According to r²SCAN, SV in P6_3/mmc has a mean linear thermal expansion (100 K) of 4.2 ppm/K, a mean linear thermal expansion (200 K) of 8.6 ppm/K, a mean linear thermal expansion (300 K) of 10.1 ppm/K, a mean linear thermal expansion (400 K) of 10.7 ppm/K, a mean linear thermal expansion (500 K) of 11.0 ppm/K and a mean linear thermal expansion (700 K) of 11.3 ppm/K.

According to r²SCAN, A15 AlMo3 has a mean linear thermal expansion (100 K) of 3.0 ppm/K, a mean linear thermal expansion (200 K) of 5.3 ppm/K, a mean linear thermal expansion (300 K) of 6.0 ppm/K, a mean linear thermal expansion (400 K) of 6.3 ppm/K, a mean linear thermal expansion (500 K) of 6.5 ppm/K and a mean linear thermal expansion (700 K) of 6.7 ppm/K. In experiments on it, the linear thermal expansion coefficient is 7.7 10⁻⁶/K.

According to r²SCAN, Ti2Bi in I4/mmm has a mean linear thermal expansion (100 K) of 5.3 ppm/K, a mean linear thermal expansion (200 K) of 7.3 ppm/K, a mean linear thermal expansion (300 K) of 7.7 ppm/K, a mean linear thermal expansion (400 K) of 7.8 ppm/K, a mean linear thermal expansion (500 K) of 7.8 ppm/K and a mean linear thermal expansion (700 K) of 7.7 ppm/K.

According to r2SCAN+rVV10, β-GaS has a mean linear thermal expansion (1000 K) of 10.3 ppm/K and a mean linear thermal expansion (1300 K) of 10.3 ppm/K.

According to r²SCAN, Bi2O10Se3 in C2/c has a mean linear thermal expansion (1000 K) of 13.8 ppm/K.

At the r2SCAN+rVV10 level, clausthalite (PbSe) shows a mean linear thermal expansion (100 K) of 18.4 ppm/K, a mean linear thermal expansion (200 K) of 20.0 ppm/K, a mean linear thermal expansion (300 K) of 20.0 ppm/K, a mean linear thermal expansion (400 K) of 20.0 ppm/K, a mean linear thermal expansion (500 K) of 20.0 ppm/K and a mean linear thermal expansion (700 K) of 21.0 ppm/K. In the lab, it shows a linear thermal expansion coefficient of 19.5 10⁻⁶/K (rock-salt, 300 K).

According to r²SCAN, Mg2N4SiSn in I-42m has a mean linear thermal expansion (200 K) of 2.4 ppm/K, a mean linear thermal expansion (300 K) of 4.1 ppm/K, a mean linear thermal expansion (400 K) of 5.0 ppm/K, a mean linear thermal expansion (500 K) of 5.6 ppm/K, a mean linear thermal expansion (700 K) of 6.2 ppm/K and a mean linear thermal expansion (1000 K) of 6.5 ppm/K.

According to r²SCAN, Al4C6Zr3 in R-3m has a mean linear thermal expansion (100 K) of 2.0 ppm/K, a mean linear thermal expansion (200 K) of 4.4 ppm/K, a mean linear thermal expansion (300 K) of 5.9 ppm/K, a mean linear thermal expansion (400 K) of 6.7 ppm/K, a mean linear thermal expansion (500 K) of 7.2 ppm/K and a mean linear thermal expansion (700 K) of 7.7 ppm/K.

At the r²SCAN level, MoRu3 in P-6m2 shows a mean linear thermal expansion (100 K) of 4.6 ppm/K, a mean linear thermal expansion (200 K) of 6.6 ppm/K, a mean linear thermal expansion (300 K) of 7.2 ppm/K, a mean linear thermal expansion (400 K) of 7.4 ppm/K, a mean linear thermal expansion (500 K) of 7.5 ppm/K and a mean linear thermal expansion (700 K) of 7.7 ppm/K.

At the r²SCAN level, CMo2 in P-31m shows a mean linear thermal expansion (1000 K) of 7.0 ppm/K and a mean linear thermal expansion (1300 K) of 7.1 ppm/K.

According to r2SCAN+U, BaO9V4 in P2/c has a mean linear thermal expansion (100 K) of 8.0 ppm/K, a mean linear thermal expansion (200 K) of 11.0 ppm/K, a mean linear thermal expansion (300 K) of 12.4 ppm/K, a mean linear thermal expansion (400 K) of 13.1 ppm/K, a mean linear thermal expansion (500 K) of 13.5 ppm/K and a mean linear thermal expansion (700 K) of 13.9 ppm/K.

According to r²SCAN, TaW3 in Immm has a mean linear thermal expansion (1000 K) of 4.8 ppm/K and a mean linear thermal expansion (1300 K) of 4.8 ppm/K.

According to r²SCAN, CaGaLaO4 in Pnma has a mean linear thermal expansion (1300 K) of 8.2 ppm/K.

According to r²SCAN, ordered In0.75Ga0.25P in P-43m has a mean linear thermal expansion (1000 K) of 6.1 ppm/K and a mean linear thermal expansion (1300 K) of 6.1 ppm/K.

According to r²SCAN, CSiTa3 in Cmcm has a mean linear thermal expansion (1000 K) of 6.7 ppm/K and a mean linear thermal expansion (1300 K) of 6.8 ppm/K.

According to r²SCAN, Y3ScO6 in Ia-3 has a mean linear thermal expansion (1000 K) of 9.0 ppm/K and a mean linear thermal expansion (1300 K) of 9.0 ppm/K.